Ca3Ag2Al7 [R-3m, #166]
functional: r2SCAN
electrical resistivity along the a axis at room temperature: 14 uOhm cm
resistivity parallel to c at room temperature: 30 uOhm cm

Sr2IrPt3Al4 [P-4m2, #115]
functional: PBEsol with spin–orbit coupling
electrical resistivity along the a axis at room temperature: 24 uOhm cm
resistivity parallel to c at room temperature: 41 uOhm cm

Rh2GeAs [Pmc21, #26]
functional: r2SCAN
electrical resistivity along the a axis at room temperature: 13 uOhm cm
b-axis resistivity at room temperature: 32 uOhm cm
resistivity parallel to c at room temperature: 46 uOhm cm

CaHg2 [P6/mmm, #191]
functional: r2SCAN
electrical resistivity along the a axis at room temperature: 29 uOhm cm
resistivity parallel to c at room temperature: 18 uOhm cm

CrB-type SrGe [Cmcm, #63]
functional: r2SCAN
electrical resistivity along the a axis at room temperature: 37 uOhm cm
b-axis resistivity at room temperature: 100 uOhm cm
resistivity parallel to c at room temperature: 22 uOhm cm

HfTe4 [P4/mcc, #124]
functional: r2SCAN
electrical resistivity along the a axis at room temperature: 65 uOhm cm
resistivity parallel to c at room temperature: 140 uOhm cm

La7Rh3 [P63mc, #186]
functional: r2SCAN
electrical resistivity along the a axis at room temperature: 340 uOhm cm
resistivity parallel to c at room temperature: 240 uOhm cm

Ti4N5 [I4/m, #87]
functional: r2SCAN
electrical resistivity along the a axis at room temperature: 85 uOhm cm
resistivity parallel to c at room temperature: 64 uOhm cm

D019 Fe3Ge
functional: PBEsol
electrical resistivity along the a axis at room temperature: 31 uOhm cm
resistivity parallel to c at room temperature: 11 uOhm cm

NiAs-type IrSn
functional: r2SCAN
electrical resistivity along the a axis at room temperature: 8.0 uOhm cm
resistivity parallel to c at room temperature: 18 uOhm cm

famatinite-type Cu3SbSe4
functional: r2SCAN
electrical resistivity along the a axis at room temperature: 67 uOhm cm
resistivity parallel to c at room temperature: 100 uOhm cm

Sc2AlSi2 [P4/mbm, #127]
functional: r2SCAN
electrical resistivity along the a axis at room temperature: 28 uOhm cm
resistivity parallel to c at room temperature: 24 uOhm cm

TbNi4Si [Cmmm, #65]
functional: r2SCAN
electrical resistivity along the a axis at room temperature: 20 uOhm cm
b-axis resistivity at room temperature: 12 uOhm cm
resistivity parallel to c at room temperature: 16 uOhm cm

LaAgGa2Al4 [P4/mmm]
functional: r2SCAN
electrical resistivity along the a axis at room temperature: 25 uOhm cm
resistivity parallel to c at room temperature: 40 uOhm cm

CoIn3 [P42/mnm, #136]
functional: r2SCAN
electrical resistivity along the a axis at room temperature: 47 uOhm cm
resistivity parallel to c at room temperature: 39 uOhm cm

BaMg6Ag4 [P-6m2, #187]
functional: r2SCAN
electrical resistivity along the a axis at room temperature: 31 uOhm cm
resistivity parallel to c at room temperature: 15 uOhm cm